Calculated properties

crystal; symmetry; theory; result
NpAgYS4; Imma, no. 74; r2SCAN+rVV10; "cohesive energy 5.18 eV/atom; volumetric mass density 5.31 g/cm³"
U3PaRb4S8; R-3m, no. 166; r2SCAN+rVV10; "cohesive energy 5.05 eV/atom; volumetric mass density 5.77 g/cm³; formation enthalpy with spin-orbit coupling -1.731 eV/atom"
PuLiI4; P2/m, no. 10; r2SCAN+rVV10; "cohesive energy 3.24 eV/atom; volumetric mass density 5.52 g/cm³; formation enthalpy with spin-orbit coupling -1.354 eV/atom"
U2CsS4; P2/m, no. 10; r2SCAN+rVV10; "cohesive energy 5.37 eV/atom; volumetric mass density 5.22 g/cm³; formation enthalpy with spin-orbit coupling -1.778 eV/atom"
Ba7Sr; Fm-3m; r2SCAN; "cohesive energy 1.99 eV/atom; volumetric mass density 3.31 g/cm³"
Ba8AsN2; C2/m; r2SCAN+rVV10; "cohesive energy 3.35 eV/atom; volumetric mass density 3.42 g/cm³"
NpHI6; C2/m; r2SCAN+rVV10; "cohesive energy 2.60 eV/atom; volumetric mass density 5.32 g/cm³; formation enthalpy with spin-orbit coupling -0.619 eV/atom"
UPb3Na2Se6; C2/m, no. 12; r2SCAN+rVV10; "cohesive energy 3.90 eV/atom; volumetric mass density 6.94 g/cm³; formation enthalpy with spin-orbit coupling -1.031 eV/atom"